Simulation summary

formula; symmetry; case; method; remark; result
hafnium gallium germanide (Hf4GaGe); I422, No. 97; -; PBEsol+SOC; -; bulk resistivity at room temperature 33.0 μΩ cm
VFe4Co; P4/mmm; -; r²SCAN; -; theoretical bandgap 0.00 eV
intermetallic Mg5Ag4Bi; P4/mmm, No. 123; -; r²SCAN; -; "Im ε_inter at ħω = 0.5 eV 142; Im ε_inter at ħω = 0.75 eV 87; Im ε_inter at ħω = 1 eV 47; Im ε_inter at ħω = 1.25 eV 28; Im ε_inter at ħω = 1.5 eV 21; Im ε_inter at ħω = 2 eV 15"
barium zinc fluoride (BaZnF4); Cmc21, No. 36; -; r2SCAN0; -; theoretical min. direct gap 8.42 eV
sodium lithium niobium selenide (NaLiNb2Se4); P-3m1, No. 164; (10-10) facet, d_slab = 15.1 Å; SOGGA; doubtful: it includes the strain energy of another functional's geometry; surface energy 1.26 J m⁻²
intermetallic ZrFeCo4; F-43m, No. 216; -; PET-OMat-S (machine-learned potential); -; formation energy per atom -0.17 eV atom⁻¹
yttrium tin silicide (Y5SnSi2); I4/mcm, No. 140; -; r²SCAN; -; B0 65 GPa
intermetallic AcPb3; R-3m, No. 166; -; r²SCAN; -; "shear modulus 16 GPa; Young's modulus of elasticity 42 GPa"